Simulation summary

When Na₂Pd₃O₄ [Immm] is calculated with r²SCAN, the unit cell volume is 219.2 Å³ and the number of atoms in the cell is 18.

We ran LDA on CoNi₄Ag₃ [Cmmm] and found that its unit cell volume (Z = 2) is 196.9 Å³.

When Ba₄CaAg [P4/mmm] is calculated with PET-OMAD-S (machine-learned potential), the unit cell volume is 278.5 Å³ and the number of atoms in the cell is 6.

When Sr2BiFeO6 [Cmc21] is calculated with r2SCAN+U, the unit cell volume (Z = 4) is 652.8 Å³.

When Ba₂Pt₂Pd₂As₃ [I-4m2] is calculated with OFR2, the unit cell volume is 389.3 Å³, the number of atoms in the cell is 18 and the volume per atom is 21.63 Å³.

When Ni₂AgCu₃F₁₂ [Cmmm] is calculated with PBE+U, the unit cell volume is 447.1 Å³ and the number of atoms in the cell is 36.

We ran LDA on ScAgZn₂ [Fm-3m] and found that its unit cell volume (16 atoms) is 245.3 Å³.

We ran HSE06 on MgZr₃ [Fmmm] and found that its unit cell volume is 359.4 Å³ and its number of formula units Z is 4.